{"formula": "hexagonal SrAlSi", "sg": "P-6m2, hexagonal", "xc": "r2SCAN", "wavelength of the reflectance dip [nm]": 690, "dip reflectance [%]": 25}
{"formula": "CsCl-type MnZn", "xc": "r2SCAN", "d ln M/d ln V": 0.54, "K [GPa]": 93.2}